Calculated properties

r2SCAN+rVV10 predicts that Tl2ReCl2F4 [No. 12] has an energy above hull (E_hull) of 32 meV per atom, an atomisation energy per atom of 3.95 eV atom⁻¹, a calculated density of 6.97 g cm⁻³ and an E_form (SOC) of -1.807 eV atom⁻¹.

HSE12s predicts that ordered MgZn0.75Cd0.25In [No. 215] has an atomic volume of 23.2 A^3/atom.

r2SCAN gives Ta3C [No. 11] an atomic volume of 15.0 A^3/atom.

HSE06 predicts that Ge on a lattice site adjacent to Zn on a lattice site in diamond cubic silicon (remark: shallow levels aren't counted) has a q_max (most positive stable charge) of 1 e and a lowest stable charge state of -2 e.

HSE06 gives a randomly substituted solid solution of CdSn0.9Si0.1P2 [No. 122] a bandgap calculated with spin–orbit coupling (SOC) of 1.32 eV.

r2SCAN predicts that the zirconium germanate (110) surface [No. 141] (9.5 Å thick) has a computed smallest valence-to-conduction band gap at the same k-point of 4.292 eV.

r2SCAN predicts that Ag5Zn4 [I4/mmm] has a computed band gap of 0.00 eV.

r2SCAN predicts that ZrCuSi [No. 129] (remark: metallic, and in good metals electrons carry most of the heat) has a bulk modulus divided by modulus of rigidity of 1.58, a P-wave velocity V_P of 6.61 km s⁻¹, a speed of sound (transverse waves) of 3.87 km s⁻¹, an average sound velocity of 4.30 km s⁻¹, a Debye temperature θ_D of 512 K and a minimum lattice thermal conductivity of 1.3 W/m·K.

r2SCAN+rVV10 predicts that Pt2Te3 [No. 166] (evaluated at temperature T = 600 K) has a median mean free path of heat-carrying phonons of 22 nm, a thermal-conductivity-weighted median phonon group velocity of 1.7 km s⁻¹ and a median τ of heat-carrying phonons of 11 ps.

r2SCAN predicts that Mg5Ag2 [C2/c] has a D(E_F) of 0.30 per eV per atom.

r2SCAN+rVV10 predicts that Nb2PtSe4S2 [No. 12] has an unscreened plasma frequency of 2.30 eV, a √⟨v_F²⟩ of 5.51 ×10⁵ m/s, a ρλ of 54.9 ×10⁻¹⁶ Ω m², a lowest free-carrier plasma energy of 0.41 eV, a highest plasma frequency ω_p in any direction of 3.81 eV and a product of resistivity and electron mean free path along the most favourable axis of 21.2 ×10⁻¹⁶ Ω m².

HSE06 predicts that a randomly substituted solid solution of MgTe0.622Se0.378 [No. 216] has a X-valley bandgap measured from the VBM of 3.53 eV.

r2SCAN predicts that Mn7GaN2 [No. 225] has a bulk modulus of 126 GPa.

r2SCAN gives Ba2SrSc2O6 [No. 139] a conduction-band Fröhlich electron–phonon coupling constant of 4.45, a polaron binding energy E_pol (electron) of 268 meV, a Fröhlich coupling constant α for holes of 4.24, a stabilisation energy of the hole polaron of 256 meV and an average longitudinal optical (LO) phonon energy of 58 meV.

r2SCAN predicts that Hf3Pt12Sn [No. 123] has a Hf 5d contribution to N(E_F) in states per eV per Hf atom of 0.041, a Pt 5d contribution to N(E_F) in states per eV per Pt atom of 0.12, a Sn 5s contribution to N(E_F) in states per eV per Sn atom of 0.011 and a Sn 5p contribution to N(E_F) in states per eV per Sn atom of 0.22.

r2SCAN+U and HSE06 predicts that CrSnMoO6 [No. 102] has an ε(0) of 19.1.

PET-OMat-S (machine-learned potential) predicts that PbMn6Te7 [No. 160] has an E_f of -0.09 eV atom⁻¹.

r2SCAN+rVV10 predicts that C4H3KN2O2S [No. 13] has a m*_h,b of 2.1 m₀ and a c-axis hole mass m_h,c of 8.2 m₀.

r2SCAN+rVV10 gives C-type Gd2O3(110) on cubic SnTe(110) a work of interfacial separation of 0.84 J m-2, a minimum distance across the interface d_min of 2.09 Å and an interface dipole Δ of -1.99 eV.

r2SCAN+U+rVV10 shifted to the HSE06 gap gives cesium chromium trichloride [No. 15] a refractive index n at 21° from [100] (λ = 589 nm) of 1.75, a 589 nm refractive index along an indicatrix axis inclined at 4° to b of 1.75 and a refractive index at 23° from [001] at a wavelength of 589 nm of 1.78.

HSE06 predicts that Cs2NaSnSb2 [No. 72] has a bandgap calculated with spin–orbit coupling (SOC) of 0.00 eV.

MACE-MPA-0 (machine-learned potential) gives Sr7Bi3O2 [No. 139] a polycrystalline shear modulus in the Voigt-Reuss-Hill approximation of 18.25 GPa, a Young's modulus E in the Hill approximation of 46.78 GPa, an elastic tensor component C11 of 62.73 GPa, an elastic tensor component C12 of 24.40 GPa, an elastic tensor component C13 of 25.80 GPa and an elastic tensor component C33 of 47.02 GPa.

HSE06 gives Ra2Cu3O4Cl2 [No. 139] a magnitude of the largest Cu magnetic moment within atomic spheres of 0.72 μ_B.

r2SCAN+rVV10 predicts that AlTeS3 [No. 14] has an atomic volume of 25.0 A^3/atom.

r2SCAN predicts that ordered Rb0.25Na0.5Li0.25H [No. 63] has a hole effective mass along the a axis of 1.2 m₀, a c-axis hole mass m_h,c of 3.0 m₀ and a m*_h,b of 8.2 m₀.

r2SCAN shifted to the HSE06 gap gives Ba3SnNb2O9 [No. 164] a real part of the refractive index at 589 nm with the electric field perpendicular to c of 2.53 and an index of refraction for c-polarized light (589 nm) of 2.56.

r2SCAN+rVV10 predicts that C4H6HgN8 [No. 88] has a splitting of the top two valence bands of 0.00 eV.

r2SCAN with spin–orbit coupling predicts that MgTa2S4 [No. 44] (remark: The undoped crystal's own electrons and holes change the coefficient by 10 μV/K or more up to 10¹⁸ per cm³ at 300 K, up to 10¹⁹ at 600 K and up to 10²⁰ at 900 K, and the second set's often at heavier doping and lower temperature too. Those values, of which some even have their sign reversed, hang on the gap, and on giving electrons and holes the same relaxation time. r2SCAN usually makes a gap too narrow. HSE06 gives these bands a gap of 0.48 eV) has a Seebeck coefficient S (undoped, DOS scattering, 300 K) of 116 μV K⁻¹, a Seebeck coefficient S (undoped, DOS scattering, 600 K) of 121 μV K⁻¹ and a Seebeck coefficient S (undoped, DOS scattering, 900 K) of 105 μV K⁻¹.

r2SCAN predicts that Tl2TiGe3O9 [No. 176] has an electron band mass of 1.10 m₀.

r2SCAN+U predicts that YFeSbO6 [No. 149] has an effective mass of conduction electrons within the a–b plane of 3.4 m₀ and a m_e*[001] of 3.2 m₀.

r2SCAN gives Zr2PdAl3 [R-3m] a lightness (L*) of 77, an a* (CIELAB colour) of 2, a CIELAB b* of 3 and a chroma in the CIE L*a*b* colour space of 4.

LDA gives Al3B4 [No. 166] a total magnetic moment per atom of 0.00 Bohr magnetons per atom.